Calculated properties

[r2SCAN+rVV10] NH4HgCl2 (Cm): states at Fermi level with spin-orbit coupling = 0.05 per eV per atom
[r2SCAN+rVV10] monoclinic Sb7 Sn1 (Pm, #6): states at Fermi level with spin-orbit coupling = 0.26 per eV per atom
[r2SCAN] monoclinic Ag3 P2 S8 Yb1 (C2/c, #15): states at Fermi level with spin-orbit coupling = 0.59 per eV per atom
[r2SCAN] tetragonal Ac1 Ge2 Mn1 Os1 (I-4m2, #119): states at Fermi level with spin-orbit coupling = 0.35 per eV per atom